DFT results

PtCu<sub>3</sub> (I4/mmm, No. 139); GGA-PBEsol; unit cell volume: 98.82 Å³; number of atoms in the cell: 8
InAlSbAs (P3m1, No. 156); PET-OMAD-S (machine-learned potential); unit cell volume: 341.8 Å³; number of atoms in the cell: 12; volume per atom: 28.48 Å³
Y<sub>2</sub>Ir<sub>3</sub>CuP<sub>4</sub> (P-4m2, No. 115); r²SCAN; unit cell volume (Z = 1): 160.8 Å³
NaInS<sub>2</sub> (P3m1, No. 156); PET-OMat-S (machine-learned potential); unit cell volume (4 atoms): 95.40 Å³
ZrPd3 (I4/mmm); r²SCAN; unit cell volume: 128.9 Å³; number of formula units Z: 2; volume per atom: 16.11 Å³
ZrPd<sub>2</sub>Cu (I4/mmm, No. 139); r²SCAN; unit cell volume: 124.0 Å³; number of atoms in the cell: 8
Sc<sub>6</sub>SbO<sub>12</sub> (R-3, No. 148); r²SCAN; unit cell volume (hexagonal axes): 650.4 Å³; number of formula units Z: 3
CdZn<sub>3</sub>S<sub>3</sub>Se (Pmm2, No. 25); PBEsol+D3(BJ)-ATM; unit cell volume: 166.0 Å³; number of formula units Z: 1